First-principles data

Cr₂Ge₃O₁₀ (Cm)
functional: r²SCAN+rVV10
formation energy: -2.0 eV per atom